r2SCAN with the coupling to phonons predicts that Nd₂Zn₆Ge₃ (#189) has a Sommerfeld coefficient γ in r2SCAN of 4.27 mJ/(mol K²). r2SCAN with the coupling to phonons gives Sm3Bi4 (P4/nmm) a Sommerfeld coefficient γ in r2SCAN of 18.16 mJ/(mol K²). r2SCAN with the coupling to phonons predicts that Sc₂Tc₃Ru (#194) has a Sommerfeld coefficient γ in r2SCAN of 32.40 mJ/(mol K²).